First-principles data

* wurtzite GaP [P63mc]: DFT (LDA) E − E_ZB 8.37 meV atom⁻¹